First-principles data

Calculations on Hg2MgTe3 (Cmc21, no. 36) with r²SCAN+rVV10 yield a conventional cell volume of 822.7 Å³ and a number of formula units Z of 4.

With GGA-PBE, we obtain for SnGe3O8 (P3m1) a conventional cell volume of 277.9 Å³, a number of formula units Z of 1 and a volume per atom of 23.16 Å³.

Calculations on Cl4CsI (C2/c, no. 15) with r²SCAN+rVV10 yield a conventional cell volume (Z = 4) of 784.8 Å³.

Calculations on AgAs2CrK4 (Imm2, no. 44) with r²SCAN yield a conventional cell volume of 960.6 Å³, a number of formula units Z of 4 and a volume per atom of 30.02 Å³.

Calculations on InN2Sc (R-3m, no. 166) with GGA-PBE yield a conventional cell volume (hexagonal axes) of 148.3 Å³, a number of atoms in the cell of 12 and a volume per atom of 12.36 Å³.

Calculations on Cs3I7Ni2 (Pmm2, no. 25) with r²SCAN+rVV10 yield a conventional cell volume (Z = 1) of 549.7 Å³.

Calculations on CuGeLa3S7 (P63, no. 173) with HSE yield a conventional cell volume of 546.2 Å³ and a number of atoms in the cell of 24.

Calculations on NiPd6Sn (P4/mmm, no. 123) with GGA-PBEsol yield a conventional cell volume (8 atoms) of 117.1 Å³.